DFT results

CsAgCl3 (No. 139) by r2SCAN+rVV10 => unit cell volume (Z = 4) 537.0 Å³
La3MoAs5 (No. 14) by r2SCAN+rVV10 => unit-cell volume (Z = 8) 1864 Å³
Cd2Sc3AlO8 (No. 166) by DFT (PBEsol) => conventional cell volume (hexagonal axes, Z = 3) 516.4 Å³
AgZnGaS3 (No. 8) by DFT (r2SCAN) => volume of the unit cell 250.4 Å³, number of atoms in the cell 12
Hg3As2I2 (No. 2) by HSE06+D3(BJ) => volume of the unit cell 208.6 Å³, number of atoms in the cell 7
RbGeSbBr6 (No. 149) by DFT (PBEsol) => cell volume V 337.5 Å³, number of formula units Z 1, volume per atom 37.50 Å³
Pb3CdSe4 (C2/m) by DFT (r2SCAN) => cell volume V 444.8 Å³, number of formula units Z 2
rhombohedral GeSe by PET-MAD-S 1.6 (machine-learned potential) (remark: doubtful: it relaxed to a cell whose proportions differ from the given one's by over 8%) => unit cell volume (hexagonal axes, Z = 3) 141.8 Å³
Zr4B2SbS (No. 187) by HISS => cell volume V (8 atoms) 139.9 Å³
CdSnO2 (P4mm) by rev-vdW-DF2 => unit cell volume 69.67 Å³, number of formula units Z 1
NaLiPuS3 (No. 11) by DFT (r2SCAN) => unit cell volume (Z = 2) 259.9 Å³
Y2Au2Sn3 (No. 63) by DFT (r2SCAN) => cell volume V (Z = 4) 663.9 Å³, volume per atom 23.71 Å³
YCr2Ge2 (No. 139) by DFT (r2SCAN) => volume of the unit cell 180.7 Å³, number of atoms in the cell 10, volume per atom 18.07 Å³
BaCd2N2 (No. 164) by GAM => volume of the unit cell 97.70 Å³, number of formula units Z 1, volume per atom 19.54 Å³
LaCu2As2 (No. 139) by DFT (r2SCAN) => conventional cell volume (Z = 2) 186.9 Å³, volume per atom 18.69 Å³
PdTi8Ge4Te8 (R-3m) by DFT (r2SCAN) => unit cell volume (hexagonal axes) 1414 Å³, number of formula units Z 3
Cu3AsS4 (No. 6) by DFT (PBEsol) => unit cell volume (8 atoms) 143.7 Å³
CsAlO2 (No. 227) by r2SCAN0 => volume of the conventional unit cell (Z = 8) 527.0 Å³
Mg4Se3O (No. 221) by DFT (PBEsol) => cell volume 143.7 Å³, number of formula units Z 1
Hg3ZnSe2Te2 (No. 25) by DFT (PBEsol) => unit cell volume 238.6 Å³, number of formula units Z 1
AlW5 (No. 12) by PET-OMAD-S (machine-learned potential) => cell volume V (12 atoms) 186.0 Å³, volume per atom 15.50 Å³
Sc6ZnS2 (P-62m) by PET-OMat-S (machine-learned potential) => volume of the unit cell 173.3 Å³, number of formula units Z 1
Zr2MoAu (P4/mmm) by DFT (r2SCAN) => unit-cell volume (4 atoms) 76.76 Å³
α-WSi2 by DFT-LDA => unit cell volume (Z = 2) 79.01 Å³, volume per atom 13.17 Å³